Computed values

r2SCAN predicts that As1 Cd1 Ge1 P1 Sn1 in P1 has a states at the Fermi level per eV per atom of its element (As 4p) of 0.031 and a states at the Fermi level per eV per atom of its element (P 3p) of 0.037.
r2SCAN gives TaIr3 on ZnO(000-1) an interface energy of 0.97 J/m².
r2SCAN gives ZrCuSiAs-type LaZnAsO in P4/nmm a volume of 19.0 Å³ per atom.
r2SCAN gives Fe1 Ru1 V2 in P4/mmm a field gradient Vzz (V) of 0.10 ×10²¹ V/m², a field gradient's asymmetry (V) of 0.00, a quadrupole coupling size (V) of 0.129 MHz, a highest NQR line (V) of 0.028 MHz, a field gradient Vzz (Fe) of 1.46 ×10²¹ V/m² and a field gradient's asymmetry (Fe) of 0.00.
r²SCAN+U shifted to the HSE06 gap predicts that double perovskite Ca₂FeOsO₆ has a calculated onset above band gap of 0.34 eV, an onset of direct absorption at 10 per μm of 2.73 eV, a direct absorption at 589 nm of 0.00 per μm and an efficiency of an ideal solar cell 0.5 μm thick by direct absorption of 9.8 %.
r²SCAN with HSE06 band edges predicts that Mg_Lu in zircon-type lutetium orthovanadate in I4₁/amd (growth conditions giving the lowest defect formation energy) (remark: further charges may be stable) has a formation energy with Fermi level at valence band top (charge +1) of 2.62 eV, a formation energy with Fermi level at valence band top (charge 0) of 2.54 eV and a formation energy with Fermi level at valence band top (charge -1) of 3.50 eV.
r²SCAN with HSE06 band edges gives V_O in pseudowollastonite-type YSiO₂N in C2/c (8f site at (0.14, 0.15, 0.2)) (remark: further charges may be stable; By its imaginary polar vibration the perfect crystal would distort at 0 K, and these numbers are for the undistorted form) a unpaired electrons (charge +2) of 0.00, a unpaired electrons (charge +1) of 1 and a unpaired electrons (charge 0) of 0.00.
r²SCAN + spin-orbit coupling gives Al2 Ba3 P4 in C2/c a undoped Seebeck coefficient (900 K) of -66 μV/K.